{"formula": "Mn5FeSi2", "sg": "Amm2", "xc": "r²SCAN+rVV10", "remark": "another spin order may be lower", "magnetic moment per formula unit [μB]": 17.56}
{"formula": "Au1 Fe4 Ti1", "sg": "F-43m", "xc": "r²SCAN+rVV10", "remark": "doubtful", "magnetic moment per formula unit [μB]": 8.85}